A N–H defect pair (N_O–H_i) in monoclinic hafnium oxide was studied in r²SCAN, where its binding energy of the complex (positive if bound) for N_O[+] + H_i[+] ⇌ (N_O–H_i)[2+] equals 0.77 eV, its binding energy of the complex (positive if bound) for N_O[-] + H_i[+] ⇌ (N_O–H_i)[0] equals 0.94 eV and its binding energy of the complex (positive if bound) for N_O[-] + H_i[-] ⇌ (N_O–H_i)[2-] equals -0.11 eV. Within HSE, C on O's site next to Ta on Zr's site in monoclinic ZrO2 (space group P21/c) is found to have a binding energy of the complex (positive if bound) for Fermi level in the middle of the gap of -0.13 eV, a binding energy of the complex (positive if bound) for Fermi level at the conduction band minimum of 0.41 eV and a binding energy of the complex (positive if bound) for neutral pair from neutral constituents of 2.37 eV. B on Ga's site next to O on N's site in wurtzite GaN (space group P63mc) was studied in HSE, where its binding energy of the complex (positive if bound) for B_Ga[0] + O_N[+] ⇌ (B_Ga–O_N)[+] equals 0.53 eV. A S–vacancy defect pair (S_O–V_O) in β-gallium oxide (space group No. 12) was studied in HSE, where its binding energy of the complex (positive if bound) for S_O[2+] + V_O[2+] ⇌ (S_O–V_O)[4+] equals -0.33 eV, its binding energy of the complex (positive if bound) for S_O[0] + V_O[2+] ⇌ (S_O–V_O)[2+] equals 0.55 eV and its binding energy of the complex (positive if bound) for S_O[0] + V_O[0] ⇌ (S_O–V_O)[0] equals 0.07 eV. A Zn–C defect pair (Zn_Si–C_i) in c-silicon was studied in HSE (remark: Zn_Si–C_i(0) can rearrange into a lower defect; Zn_Si–C_i(0) has rearranged away from the named sites; the host may rearrange around Zn_Si–C_i(0); Zn_Si–C_i can rearrange into a lower defect), where its binding energy of the complex (positive if bound) for Fermi level in the middle of the gap equals 1.48 eV and its binding energy of the complex (positive if bound) for neutral pair from neutral constituents equals 1.74 eV. Within HSE, a germanium–oxygen divacancy (V_Ge–V_O) in alpha-quartz germanium dioxide (space group No. 152) (remark: the host may rearrange around v_Ge–v_O(-4); v_Ge–v_O(-4) may not be converged; v_Ge–v_O can rearrange into a lower defect; v_Ge(-4) may not be converged; v_Ge can rearrange into a lower defect) is found to have a binding energy of the complex (positive if bound) for V_Ge[4-] + V_O[0] ⇌ (V_Ge–V_O)[4-] of 1.47 eV. Within HSE, a vacancy–F defect pair (V_Si–F_i) in 4H-silicon carbide (space group No. 186) (remark: v_Si–F_i can rearrange into a lower defect; v_Si(-4) may not be converged; v_Si can rearrange into a lower defect) is found to have a binding energy of the complex (positive if bound) for Fermi level at the conduction band minimum of 1.24 eV. Within r²SCAN, Ge on Si's site next to Hf on Si's site in alpha-quartz SiO2 (space group P3221) is found to have a binding energy of the complex (positive if bound) for Ge_Si[0] + Hf_Si[0] ⇌ (Ge_Si–Hf_Si)[0] of -0.05 eV. Within HSE, an Al–vacancy defect pair (Al_Ga–V_In) in IGZO (space group No. 10) (alloy in an ordered configuration) (remark: Al_Ga–v_In can rearrange into a lower defect) is found to have a binding energy of the complex (positive if bound) for Al_Ga[0] + V_In[3-] ⇌ (Al_Ga–V_In)[3-] of -0.02 eV. Within HSE, a Mg–vacancy defect pair (Mg_Al–V_N) in wurtzite aluminum nitride (space group No. 186) is found to have a binding energy of the complex (positive if bound) for Mg_Al[-] + V_N[3+] ⇌ (Mg_Al–V_N)[2+] of 2.12 eV, a binding energy of the complex (positive if bound) for Mg_Al[-] + V_N[2+] ⇌ (Mg_Al–V_N)[+] of 1.74 eV, a binding energy of the complex (positive if bound) for Mg_Al[-] + V_N[+] ⇌ (Mg_Al–V_N)[0] of 1.20 eV, a binding energy of the complex (positive if bound) for Mg_Al[-] + V_N[0] ⇌ (Mg_Al–V_N)[-] of 0.59 eV and a binding energy of the complex (positive if bound) for Mg_Al[-] + V_N[-] ⇌ (Mg_Al–V_N)[2-] of -0.04 eV. Within PBE0, a Si–Ti defect pair (Si_Al–Ti_Al) in α-alumina (space group No. 167) (remark: some electrons of Si_Al(-2) may be the host's own) is found to have a binding energy of the complex (positive if bound) for Si_Al[2-] + Ti_Al[-] ⇌ (Si_Al–Ti_Al)[3-] of -0.08 eV. A P–vacancy defect pair (P_Si–V_Si) in β-silicon nitride was studied in r²SCAN (remark: the host may rearrange around P_Si–v_Si(0); P_Si–v_Si can rearrange into a lower defect; v_Si can rearrange into a lower defect), where its binding energy of the complex (positive if bound) for P_Si[+] + V_Si[-] ⇌ (P_Si–V_Si)[0] equals 1.54 eV. Al on Ti's site next to Mg on Ti's site in anatase TiO2 (space group I41/amd) was studied in HSE (remark: the host may rearrange around Al_Ti–Mg_Ti(0)), where its binding energy of the complex (positive if bound) for neutral pair from neutral constituents equals 1.43 eV. An Al–F defect pair (Al_Sn–F_O) in cassiterite (tin dioxide) was studied in HSE, where its binding energy of the complex (positive if bound) for Al_Sn[0] + F_O[+] ⇌ (Al_Sn–F_O)[+] equals 0.42 eV and its binding energy of the complex (positive if bound) for Al_Sn[-] + F_O[+] ⇌ (Al_Sn–F_O)[0] equals 0.80 eV. Within r²SCAN, a Ga–Zn defect pair (Ga_As–Zn_Ga) in zinc-blende gallium arsenide is found to have a binding energy of the complex (positive if bound) for Ga_As[+] + Zn_Ga[-] ⇌ (Ga_As–Zn_Ga)[0] of 0.63 eV, a binding energy of the complex (positive if bound) for Ga_As[0] + Zn_Ga[-] ⇌ (Ga_As–Zn_Ga)[-] of 0.45 eV and a binding energy of the complex (positive if bound) for Ga_As[-] + Zn_Ga[-] ⇌ (Ga_As–Zn_Ga)[2-] of -0.25 eV. Within r²SCAN, a N–H defect pair (N_P–H_i) in zinc-blende gallium phosphide (space group No. 216) is found to have a binding energy of the complex (positive if bound) for N_P[0] + H_i[+] ⇌ (N_P–H_i)[+] of 1.07 eV, a binding energy of the complex (positive if bound) for N_P[0] + H_i[0] ⇌ (N_P–H_i)[0] of 1.38 eV and a binding energy of the complex (positive if bound) for N_P[0] + H_i[-] ⇌ (N_P–H_i)[-] of 0.58 eV. Within r²SCAN, a P–vacancy defect pair (P_Si–V_Ge) in zinc-blende SiGe (space group No. 216) (alloy in an ordered configuration) (remark: P_Si–v_Ge(-1) can rearrange into a lower defect; P_Si(+1) can rearrange into a lower defect; v_Ge(-2) can rearrange into a lower defect) is found to have a binding energy of the complex (positive if bound) for P_Si[+] + V_Ge[2-] ⇌ (P_Si–V_Ge)[-] of 1.55 eV.